Calculated properties

LiPd₂Au₉ (P3̄m1, trigonal)
functional: HSE06
unit-cell volume: 201.2 Å³
number of atoms in the cell: 12

Sr₃Ca₃Pt₃Ag₂Au (C2, monoclinic)
functional: optB88-vdW
unit-cell volume: 631.6 Å³
number of atoms in the cell: 24

YRuGaSb₃ (R3m, rhombohedral)
functional: r²SCAN+rVV10
unit-cell volume (hexagonal axes, Z = 3): 436.1 Å³
volume per atom: 24.23 Å³

Ba₃ZnN₂O (P4/mmm, tetragonal)
functional: HSE06
unit-cell volume: 154.4 Å³
number of atoms in the cell: 7
volume per atom: 22.05 Å³

B2 HfCo (Pm3̄m, cubic)
functional: PBE
remark: not the ground state
unit-cell volume: 31.63 Å³
number of atoms in the cell: 2
volume per atom: 15.82 Å³

Sr3CaMg2 (P4/mmm)
functional: r2SCAN
unit-cell volume: 247.6 Å³
number of formula units Z: 1

CoGe₂ (Cmce, orthorhombic)
functional: PET-MAD-S 1.6 (machine-learned potential)
unit-cell volume (Z = 8): 336.8 Å³

TiRuSi (Pnma, orthorhombic)
functional: r2SCAN
unit-cell volume: 173.5 Å³
number of formula units Z: 4

perovskite CuSeO₃
functional: r²SCAN+U
unit-cell volume (Z = 4): 234.4 Å³

LiGePSe (R3m, rhombohedral)
functional: HSE12s
unit-cell volume (hexagonal axes, 12 atoms): 255.8 Å³

SrTiO₃ (Imma, orthorhombic)
functional: rigid-ion Morse (force field)
remark: doubtful
unit-cell volume (20 atoms): 241.4 Å³

Heusler TaCo₂Al
functional: r2SCAN
unit-cell volume: 207.6 Å³
number of atoms in the cell: 16
volume per atom: 12.98 Å³

YNi₅Ge₃ (Cmcm, orthorhombic)
functional: r2SCAN
unit-cell volume: 515.5 Å³
number of formula units Z: 4

InAlF4 (C2/c)
functional: r²SCAN+rVV10
unit-cell volume (24 atoms): 313.9 Å³
volume per atom: 13.08 Å³

BaSrSnTiO₆ (Pmm2, orthorhombic)
functional: SevenNet-l3i5 (machine-learned potential)
unit-cell volume: 136.2 Å³
number of atoms in the cell: 10

Ca₂HgZnS₄ (R3m, rhombohedral)
functional: OFR2
unit-cell volume (hexagonal axes): 625.2 Å³
number of atoms in the cell: 24
volume per atom: 26.05 Å³

LaSc₂O₄ (Cmcm, orthorhombic)
functional: SevenNet-0 (machine-learned potential)
unit-cell volume: 361.6 Å³
number of formula units Z: 4

Mg8TiSn7N16 (R-3m)
functional: r2SCAN
unit-cell volume (hexagonal axes): 1060 Å³
number of atoms in the cell: 96

Al₂InGaPSb₃ (Amm2, orthorhombic)
functional: AM05
unit-cell volume: 451.6 Å³
number of formula units Z: 2

MoN (P63/mmc)
functional: LDA
unit-cell volume (Z = 4): 77.80 Å³

BeLa₂Sb₂Te (P6̄m2, hexagonal)
functional: rev-vdW-DF2
unit-cell volume (Z = 1): 229.0 Å³

CaNiF₆ (R3̄, rhombohedral)
functional: SCAN+rVV10
unit-cell volume (hexagonal axes): 293.7 Å³
number of atoms in the cell: 24

Na₃Cd₂Cl₇ (I4/mmm, tetragonal)
functional: PBEsol
unit-cell volume: 634.2 Å³
number of formula units Z: 2
volume per atom: 26.43 Å³

Ba(PF₆)₂ (P4̄2₁m, tetragonal)
functional: r²SCAN+rVV10
unit-cell volume: 425.1 Å³
number of formula units Z: 2